First-principles data

DFT-r2SCAN run on ScPtGa (P63/mmc) finished: volume of the unit cell (6 atoms) = 102.1 Å³
DFT-r2SCAN run on LiNbO3-type GaFeO3 (remark: not the ground state) finished: volume of the unit cell (hexagonal axes) = 299.2 Å³, number of formula units Z = 6
DFT (LDA) run on SnGeSi6 (Pm) finished: volume of the unit cell = 170.2 Å³, number of atoms in the cell = 8
PET-OMat-S+D3(BJ) (machine-learned potential) run on BiSbSe3 (Cm) finished: volume of the unit cell = 821.5 Å³, number of atoms in the cell = 30, volume per atom = 27.38 Å³